Computed values

| crystal | symmetry | system | method | calculated electronic band gap [eV] |
|---|---|---|---|---|
| MnCoSn4 | P4/nbm, tetragonal | - | r2SCAN meta-GGA | 0.00 |
| Al3P2As | P3m1 | (11-20) surface, 7.8 Å film | HSE06@PBE | 1.96 |
| TiSiO4 | F-43m | - | r2SCAN meta-GGA | 4.56 |
| Be3(SO4)2Cl2 | C222_1, orthorhombic | - | HSE06 hybrid DFT | 7.82 |